First-principles data

- Tl2SbBi [R3m, no. 160]: r²SCAN volume of the conventional unit cell (hexagonal axes, 12 atoms) 472.1 Å³
- CuAgTl2Cl6 [I4/mmm, no. 139]: r2SCAN+U+rVV10 unit-cell volume 478.6 Å³, number of formula units Z 2, volume per atom 23.93 Å³
- orthorhombic InAgS2: SevenNet-l3i5 (machine-learned potential) unit cell volume (16 atoms) 405.8 Å³
- MgSiF6 [R-3, no. 148]: r²SCAN cell volume V (hexagonal axes, 24 atoms) 269.3 Å³, volume per atom 11.22 Å³
- Al5Co4Mo [P4/mmm, no. 123]: r²SCAN cell volume V 120.1 Å³, number of formula units Z 1
- rock-salt RbF [Fm-3m, no. 225]: vdW-DF-cx cell volume V (8 atoms) 180.9 Å³
- CuBe5O6 [P42/mmc]: r2SCAN+U volume of the conventional unit cell (24 atoms) 178.6 Å³
- NiCo2Nb3Si3 [P3m1, no. 156]: TM unit cell volume 134.2 Å³, number of formula units Z 1, volume per atom 14.92 Å³
- Pd3Sr [Pm-3m, no. 221]: r²SCAN volume of the unit cell (4 atoms) 74.36 Å³
- SnLa3I3 [I4132, no. 214]: r2SCAN+rVV10 volume of the conventional unit cell (Z = 8) 2153 Å³
- ZnCu2IrSc4 [R-3m, no. 166]: PBEsol unit cell volume (hexagonal axes) 403.7 Å³, number of formula units Z 3
- B2 CdO: HSE06 cell volume (2 atoms) 24.29 Å³
- Cd2TeSe [P-4m2]: r²SCAN conventional cell volume 127.9 Å³, number of formula units Z 1, volume per atom 31.98 Å³
- NbTaSi2C4 [P3m1, no. 156]: HSE06 cell volume V (8 atoms) 97.58 Å³
- RbGaO2 [I-42d]: r²SCAN unit cell volume (16 atoms) 259.7 Å³, volume per atom 16.23 Å³
- Mn3CrNa2As3 [C2/c, no. 15]: r²SCAN unit cell volume (36 atoms) 706.0 Å³